formula & space group & method & remark & net moment [μB/formula unit] \\
\hline
F$_{12}$FeMn$_{3}$V$_{2}$ & Cmm2, orthorhombic & r2SCAN+U & - & 1.00 \\
BaIn$_{3}$Mo$_{11}$NbS$_{12}$ & Pm, monoclinic & r2SCAN+rVV10 & - & 0.00 \\
LiLu2Pt & Fm-3m & r²SCAN & - & 0.00 \\
Fe$_{2}$S$_{2}$Tl & Cmmm, orthorhombic & r2SCAN+rVV10 & - & 0.00 \\
Ga$_{7}$InMg$_{4}$Te$_{16}$ & P$\bar{4}$, tetragonal & r²SCAN & - & 0.00 \\
Li$_{9}$SiSn$_{2}$ & P$\bar{3}$m1, trigonal & r²SCAN & - & 0.00 \\
FeO$_{8}$PbSe$_{2}$ & C2/m, monoclinic & r2SCAN+U & - & 0.00 \\
SbS3F5 & C2 & r2SCAN+D4 & - & 0.00 \\
LiCoSbO₄ & P2₁/m, #11 & r2SCAN+U & - & 0.00 \\
K$_{2}$O & P6$_{3}$/mmc, hexagonal & r²SCAN & - & 0.00 \\
Al$_{6}$P$_{8}$SiY & P3m1, trigonal & r²SCAN & - & 0.00 \\
GaTeY$_{2}$ & Cmcm, orthorhombic & r2SCAN+rVV10 & - & 0.17 \\
As$_{4}$Cu$_{2}$Rb & Fddd, orthorhombic & r2SCAN+rVV10 & - & 0.00 \\
CoNi$_{3}$O$_{4}$ & P2/m, monoclinic & PBE+U & another spin order may be lower & 1.00 \\
AlFe$_{8}$Ge$_{3}$ & Pmm2, orthorhombic & r²SCAN & - & 19.62 \\
Hf$_{3}$Rh$_{4}$Te$_{4}$ & P$\bar{4}$3m, cubic & r²SCAN & - & 0.00 \\